- AsFNi₂O₄ in Cc, temperature: 300: Boltzmann equation in PET-OMat, on a structure that the potential relaxed and DFT didn't average phonon linewidth as a percentage of frequency at room temperature from a BTE calculation with a machine learning potential (MLP) 2.21 %, coherence fraction κC/κL at room temperature (MLIP, BTE) 14.10 %, relative weight of the four-phonon channel in the scattering of phonons that carry heat, from MLIP-based Boltzmann transport at room temperature 5.4 %, thermal-conductivity-weighted median phonon mean free path at room temperature from the BTE with a machine-learning interatomic potential 33.1 nm